{"compound": "wurtzite aluminum phosphide", "space_group": "P6₃mc", "method": "DFT (PBEsol)", "cell volume (Z = 2) [Å³]": 81.73}
{"compound": "θ-copper dialuminide", "method": "PBE+D3", "cell volume (Z = 4) [Å³]": 171.1}
{"compound": "B₅NAs₂Sb₂", "space_group": "R3m", "method": "MS1", "cell volume (hexagonal axes) [Å³]": 425.5, "number of formula units Z": 3}
{"compound": "MgCo₇", "space_group": "Fm3̄m", "method": "r2SCAN meta-GGA", "cell volume (32 atoms) [Å³]": 366.4}